Calculated properties

Within GFN1-xTB (tight binding), WMo₃S₅Se₃ (Pm) (remark: doubtful: it relaxed to a cell whose proportions differ from the given one's by over 8%) is found to have a cell volume (12 atoms) of 219.8 Å³. Within r2SCAN meta-GGA, metallic rhodium (Rh) (P3̄1m) is found to have a cell volume of 236.8 Å³ and a number of atoms in the cell of 16.